Compound  Symmetry  Theory  Remark  net magnetization [μ_B/atom]
tetragonal Li16In2S7  I4/mmm, #139  r2SCAN  -  0.00
HgSO4  Pmn21  r2SCAN+D4  -  0.00
cubic Rh2VSn  Fm-3m, #225  r2SCAN  -  0.74
K2O3(ClO4)  Pmn21  r2SCAN  the magnetic order is undecided  0.10
monoclinic LiMn4O8  Cm, #8  r2SCAN+U+rVV10  -  0.00
NaRhTe2  R-3m  r2SCAN+rVV10  -  0.00
trigonal Cs[B(OH)3]Cl  P3, #143  r2SCAN  -  0.00
LaRuSi3  I4mm  PBE  -  0.00
trigonal Li2PdF6  P-31m, #162  r2SCAN+rVV10  -  0.00
tetragonal LiLu2Al  P4/mmm, #123  r2SCAN  -  0.00
KTcAs  P4/nmm  r2SCAN+rVV10  the magnetic order is undecided  0.00
hexagonal Ba2Mo3As3  P-6m2, #187  r2SCAN+rVV10  -  0.00
hexagonal strontium nickelate  P63/mmc, #194  r2SCAN+rVV10  -  0.00
BaAc2O4  I-42d  r2SCAN  -  0.00
trigonal MgTi2NH  P3m1, #156  r2SCAN  -  0.00
tetragonal indium monobismuthide  I4/mmm, #139  r2SCAN+rVV10  -  0.00